Compound	Method	Remark	Result
1L-PbO/1L-MoS₂	r2SCAN+rVV10 with HSE06 band edges	this method failed a lab check: barrier for holes	hole barrier from MoS₂ into PbO -0.644 eV
1L-BiOCl/1L-PdS₂	r2SCAN+rVV10 with HSE06 band edges	this method failed a lab check: barrier for holes	hole barrier from PdS₂ into BiOCl 2.00 eV
1L-MgBr₂/1L-MgPSe₃	r2SCAN+rVV10 with HSE06 band edges	this method failed a lab check: barrier for holes	hole barrier from MgPSe₃ into MgBr₂ 1.48 eV
CdBr2 on GeSe	r2SCAN+rVV10 with HSE06 band edges	this method failed a lab check: barrier for holes	hole barrier from GeSe into CdBr₂ 2.93 eV
1L-MoTeS/1L-PbI₂	r2SCAN+rVV10 with HSE06 band edges	this method failed a lab check: barrier for holes	hole barrier from PbI₂ into MoTeS -0.577 eV
CdCl2 on HfS2	r2SCAN+rVV10 with HSE06 band edges	this method failed a lab check: barrier for holes	hole barrier from HfS₂ into CdCl₂ 2.03 eV
1L-MoSe₂/1L-MoSi₂N₄	r2SCAN+rVV10 with HSE06 band edges	this method failed a lab check: barrier for holes	hole barrier from MoSi₂N₄ into MoSe₂ -0.396 eV
PtS2 on ZrSeS	r2SCAN+rVV10 with HSE06 band edges	this method failed a lab check: barrier for holes	hole barrier from ZrSeS into PtS₂ 0.654 eV